| Compound | Space group | Method | Result |
|---|---|---|---|
| CaTi7Co16Ge8 | Fm-3m | DFT-r2SCAN | unit cell volume (128 atoms) 1592 Å³ |
| alpha-HGaO2 | - | DFT-r2SCAN | unit cell volume 131.2 Å³; number of formula units Z 4 |
| GaAl3P4 | Pmn2_1 | r²SCAN+rVV10 | unit cell volume 325.3 Å³; number of formula units Z 2 |
| Sc2GeTe4 | C2/m | DFT-r2SCAN | unit cell volume (Z = 2) 419.6 Å³ |
| Ba15EuNi16O32 | Pm | HSEsol | unit cell volume 999.7 Å³; number of formula units Z 1; volume per atom 15.62 Å³ |
| Sc3Pd2Au3 | P-62m | DFT-r2SCAN | unit cell volume (8 atoms) 146.7 Å³ |
| TaWC2 | Imm2 | DFT-r2SCAN | unit cell volume (Z = 4) 174.9 Å³; volume per atom 10.93 Å³ |
| LaAgCdP2 | P3m1 | PET-OMAD-S (machine-learned potential) | unit cell volume 107.6 Å³; number of atoms in the cell 5 |
| Sr2(VO)3(SeO3)5 | Pnma | HSE06+D3 | unit cell volume 1568 Å³; number of formula units Z 4 |
| MgCdZnO3 | C2/m | DFT-PBEsol | unit cell volume 259.5 Å³; number of formula units Z 4 |
| tetragonal strontium titanium trioxide | I4/mcm | DFT-PBE | unit cell volume (20 atoms) 244.7 Å³ |
| TmV17B36 | Cmmm | DFT-r2SCAN | unit cell volume (Z = 2) 858.6 Å³ |